{"formula": "InGa2P2Sb", "sg": "P3m1", "xc": "PET-OMAD-S (machine-learned potential)", "volume of the conventional unit cell (Z = 1) [Å³]": 145.8, "volume per atom [Å³]": 24.30}
{"formula": "zinc-blende ZnS", "xc": "PBE", "volume of the conventional unit cell [Å³]": 160.5, "number of formula units Z": 4}
{"formula": "B2 PtMn", "sg": "Pm-3m", "xc": "PBE", "remark": "not the ground state", "unit cell volume [Å³]": 30.36, "number of atoms in the cell": 2}
{"formula": "NaTaN2", "sg": "I-42d", "xc": "r2SCAN", "cell volume V (Z = 4) [Å³]": 249.6}